DFT results

Formula; Space group; Method; Result
KCuH2; I4/mcm; r2SCAN; cell volume (Z = 4) 250.2 Å³
ZnMg₃Ge₄Te₁₂; Pm, monoclinic; PET-OMAD-S (machine-learned potential); "cell volume 574.9 Å³; number of formula units Z 1"
Ga₂Al₄IrCe; P4/mmm, tetragonal; r2SCAN; "cell volume 146.1 Å³; number of atoms in the cell 8"
GaNi₂Lu₂Ge₃; Immm, orthorhombic; r2SCAN; cell volume (Z = 4) 536.3 Å³